Calculated properties

## 1T-niobium(IV) sulfide (space group P3̄m1, no. 164)
r2SCAN+rVV10 results
ρλ figure of merit along the worst transport axis: 51.1 ×10⁻¹⁶ Ω m²

## SrCdO₂ (strontium cadmium oxide) (space group R3̄m, no. 166)
PBEsol+D3(BJ) results
remark: doubtful: it includes the strain energy of another functional's geometry
E_form: -2.04 eV/atom

## Zr(AsO₄)F (space group C2/m, no. 12), (010) face, O termination above ZrAsO₂F, from the bulk band edges
DFT-r2SCAN results
surface IP: 9.15 eV

## intermetallic AgZnIn (space group P3m1, no. 156)
DFT-r2SCAN results
density of electronic states g(E) within roughly 0.4 eV on either side of the Fermi level: 0.300 states/eV per atom

## X1-gadolinium orthosilicate
DFT-r2SCAN results
elastic constant C11: 217 GPa
elastic constant C12: 104 GPa
elastic constant C13: 107 GPa
elastic constant C22: 147 GPa
elastic constant C23: 125 GPa
elastic constant C33: 241 GPa

## Cr4Ti5Si3O20 (space group C2), transition: Néel
HSE06 fit to orders results
paramagnetic Curie temperature θp by energy-mapping analysis with HSE06: -208 K

## 1T-vanadous chloride
DFT-HSE06 results
average volume per atom: 25.4 Å³ per atom

## C₁₂H₆N₄O₂Zn (space group Pc, no. 7)
r2SCAN and r2SCAN+rVV10 results
remark: signs depend on the cell's orientation
Pockels coefficient r13: -0.22 pm/V
Pockels coefficient r51: -0.16 pm/V
Pockels coefficient r53: 0.08 pm/V
Pockels coefficient r33: -0.01 pm/V

## TlMnFe2Br8 (space group Cm)
DFT-HSE06 results
calculated min. direct gap: 1.66 eV
bandgap calculated with spin–orbit coupling (SOC): 1.64 eV

## TaCuCo4 (space group F-43m)
DFT-PBEsol results
wavenumber of the lowest-lying optical phonon at the Brillouin zone centre (negative if imaginary): 113.7 cm-1

## P4/mbm RbAlF4(001) on P-1 HfZrO4(001) [baddeleyite (001)]
r2SCAN+rVV10 results
interface separation energy: 0.23 J m-2
shortest interfacial contact distance: 2.97 Å
interface dipole: -0.65 eV

## CaInMoF₆ (calcium indium molybdenum fluoride) (space group P3̄1c, no. 163)
r2SCAN+U results
effective hole mass parallel to the ab plane: 2.4 m_e
hole mass parallel to the c-axis: 1.7 m_e